Bi$_3$InS$_6$ (Cmc2$_1$, No. 36) by r2SCAN+rVV10 and r2SCAN -> band center of the strongest IR absorption 166 cm-1, maximum IR mode intensity 1127 km/mol, total intensity of the IR-active modes 8396 km/mol, highest polar LO phonon frequency 348 cm-1
Sc$_3$Cu$_2$Zn (P4/mmm, No. 123), +1% uniaxial strain along [110] by r2SCAN+D3(BJ)-ATM -> average DOS within approximately ±0.2 eV of the Fermi level 0.622 states/eV per atom, total energy per atom referenced to zero strain 0.745 meV per atom, longitudinal stress in uniaxial tension (+) or compression (−) 1.243 GPa
CoVAsO6 (P-31c) by r2SCAN+U (remark: has imaginary modes) -> maximum imaginary frequency in the phonon spectrum (given as negative) -82 cm-1, maximum phonon wavenumber 739 cm-1
SbAs$_2$P (R3m, No. 160) by r2SCAN+rVV10 -> number of 5s electrons per antimony atom in filled states 1.8, Sb 5s-band center vs. E$_F$ (occupied states) -9.63 eV, number of 5p electrons per antimony atom in filled states 2.9, Sb 5p-band center vs. E$_F$ (occupied states) -4.48 eV, number of 4s electrons per arsenic atom in filled states 1.8, As 4s-band center vs. E$_F$ (occupied states) -11.28 eV
LuCo$_3$B$_2$ (P6/mmm, No. 191) by revPBE+D3 -> spin moment at the Co site 0.00 μ_B
Cr$_4$AuGeC$_2$ (P$\bar{6}$m2, No. 187) by LDA -> volume per atom 11 Å^3/atom
Sr$_2$Au$_3$ZnSb$_4$ (P$\bar{4}$m2, No. 115) by r2SCAN+rVV10 -> density of states at the Fermi level 0.20 per eV per atom
amorphous germanium-tellurium-selenium (20 at.% Ge, 38 at.% Te and 42 at.% Se) by r2SCAN+rVV10 (remark: a learned potential made the glass; its conductivities tend to be high) -> Cahill-Pohl lower limit to the thermal conductivity at 300 K 0.24 W m-1 K-1, Cahill-Pohl minimum thermal conductivity at high temperature 0.25 W m-1 K-1, longitudinal wave velocity 2.15 km/s, transverse elastic wave velocity 1.18 km/s
SrCu2O2 (I41/amd), O vacancy, in the growth that favours it most by r2SCAN with HSE06 band edges (remark: further charges may be stable) -> formation energy at the VBM for charge state +2 1.07 eV, formation energy at the VBM for charge state +1 1.62 eV, formation energy at the VBM for charge state 0 2.59 eV, formation energy at the VBM for charge state -1 5.76 eV, formation energy at the VBM for charge state -2 8.87 eV, formation energy at the VBM for charge state -3 12.24 eV
Nd3NS3 (Pnma) by r²SCAN (remark: without LO-TO splitting) -> highest phonon wavenumber at q = 0 (without LO–TO splitting) 568 cm-1
K2Mg(SO4)2·2H2O (P-1) by r²SCAN -> volume per atom 11 Å^3/atom
Ti$_4$CrIn$_3$ (P4/mmm, No. 123) by r²SCAN -> ε″ (interband, 0.5 eV) 40, ε″ (interband, 0.75 eV) 31, ε″ (interband, 1 eV) 26, ε″ (interband, 1.25 eV) 26, ε″ (interband, 1.5 eV) 28, ε″ (interband, 2 eV) 20
CaZnAl (Pnma, No. 62) by r²SCAN (remark: metallic, and in good metals electrons carry most of the heat) -> Pugh's ratio B/G 1.49, longitudinal sound velocity v$_L$ 5.40 km/s, transverse speed of sound 3.22 km/s, average acoustic velocity 3.56 km/s, T$_{Debye}$ 382 K, κ$_{min}$ 0.85 W m-1 K-1
MgCdSi$_2$P$_4$ (I$\bar{4}$, No. 82), -2.4% biaxial strain in the (001) plane by r²SCAN (remark: without LO-TO splitting) -> highest phonon wavenumber at q = 0 (without LO–TO splitting) 487 cm-1
SrCuIrO$_6$ (C2, No. 5) by r2SCAN shifted to the HSE06 gap -> n$_∞$ 2.72, high-frequency dielectric constant 7.40, RI at 589 nm 3.12, birefringence Δn at long wavelengths 0.495, birefringence at 589 nm 0.709, photon energy at which the direct absorption coefficient reaches 1 μm⁻¹ 1.72 eV
Na2PdH2 (I4/mmm) by r²SCAN -> volume per atom 14 Å^3/atom
rock salt CeN by B3LYP (remark: in its own antiferromagnetic order) -> total magnetic moment per atom 0.0 Bohr magnetons per atom
C$_{14}$H$_{14}$N$_2$O$_4$Zn (P$\bar{1}$, No. 2) by r2SCAN+rVV10 -> E above hull 161 meV per atom, cohesion energy 4.98 eV per atom, crystal density 1.72 g/cc
monoclinic Li$_2$SO$_4$, at 300 K by r²SCAN -> cubic force at classical thermal amplitudes (% of harmonic) 14
TiTaNi$_2$Al$_4$ (Pmm2, No. 25) by r²SCAN -> crystal density 6.602 g/cc, mean nearest-neighbour distance 2.531 Å, lattice constant a 2.940 Å, unit cell dimension b 4.321 Å, lattice parameter c 8.992 Å, mean bond length between the Ta site and its 12 nearest neighbours 2.820 Å
Tl$_2$HfI$_2$Cl$_4$ (C2/m, No. 12) by r2SCAN + spin-orbit coupling -> spin-orbit-induced spin splitting in the valence band 0.00 meV, valence-band spin-splitting coefficient α 0.00 eV Å, CB spin splitting 0.00 meV, spin-splitting coefficient α$_{CB}$ 0.00 eV Å
CdPu$_2$O$_8$ (C2/m, No. 12) by r2SCAN shifted to the HSE06 gap -> index of refraction at 45° to the a-axis for a wavelength of 589 nm 2.24, refractive index at 589 nm at 30° to the c axis 2.32, index of refraction for b-polarized light (589 nm) 3.00
YTa$_2$Al$_4$ (I4/mmm, No. 139) by r²SCAN -> average Bader charge of Y 1.57 e, average Bader charge of Ta -0.21 e, average Bader charge of Al -0.29 e
Sc$_3$Ir$_4$Zn (P4/mmm, No. 123) by LDA -> total magnetic moment per atom 0.0 Bohr magnetons per atom
Sr$_5$Cu$_3$ (I4/mcm, No. 140) by r²SCAN -> average Bader charge of Sr 1.10 e, average Bader charge of Cu -1.76 e
Ti$_5$Ge$_3$ (P6$_3$/mcm, No. 193) by HSEsol -> lattice constant a 7.458 Å, lattice parameter c 5.129 Å; vs experiment: a = 7.552, c = 5.234 Å (Mn5Si3 type (D8_8), X-ray diffraction)
RhGe2 (Fm-3m) by LDA -> bulk elastic modulus 149 GPa
RhIr$_2$Ga$_4$ (I4/mmm, No. 139) by r²SCAN -> volume per atom 15 Å^3/atom
Cs$_2$SrHgCl$_6$ (Fm$\bar{3}$m, No. 225) by r2SCAN+rVV10 -> volume per atom 32 Å^3/atom
ReCl$_2$F$_6$ (Pc, No. 7) by r2SCAN+rVV10 -> mean atoms-in-molecules (AIM) basin volume for Re 8.9 Å^3, mean atoms-in-molecules (AIM) basin volume for Cl 28.4 Å^3, mean atoms-in-molecules (AIM) basin volume for F 15.1 Å^3
Na5TlFeO4 (Cc) by PBE+U -> volume per atom 15 Å^3/atom
Ba$_{12}$Au$_6$Al (Im$\bar{3}$, No. 204) by r²SCAN -> electron population outside the atomic regions per formula unit 0.76